First-principles data

compound	space group	functional	remark	result
LiP2S6Y	P-31c, no. 163	r2SCAN+D4	-	unit cell volume 446.2 Å³; number of atoms in the cell 20
Cu2Te3	C2/m, no. 12	optB86b-vdW	-	unit cell volume (20 atoms) 462.2 Å³
MgCd2Zn2Te5	Imm2	LDA	-	unit cell volume (20 atoms) 617.2 Å³
lithium chloride	P42/mnm, no. 136	r2SCAN+D4	-	unit cell volume 168.1 Å³; number of atoms in the cell 8
LiFePO4	R-3	PBE	not the ground state	unit cell volume (hexagonal axes, Z = 6) 494.7 Å³
AuCsHgSe2	Cmme, no. 67	PBEsol	-	unit cell volume (Z = 4) 609.6 Å³
BaCa2Cs2Se4	C2/m, no. 12	PET-OMAD-S (machine-learned potential)	-	unit cell volume 681.0 Å³; number of formula units Z 2
S4TeTl2	P21/c, no. 14	r2SCAN+rVV10	-	unit cell volume 817.3 Å³; number of atoms in the cell 28